{"formula": "TaCu amorphous alloy", "xc": "r²SCAN", "remark": "a learned potential made the glass; some cells are partly ordered; this method failed its lab check", "total thermal conductivity k (100 K) [W/m-K]": 2.03, "total thermal conductivity k (150 K) [W/m-K]": 2.89, "total thermal conductivity k (200 K) [W/m-K]": 3.71, "total thermal conductivity k (250 K) [W/m-K]": 4.51, "total thermal conductivity k (400 K) [W/m-K]": 6.93, "total thermal conductivity k (500 K) [W/m-K]": 8.55}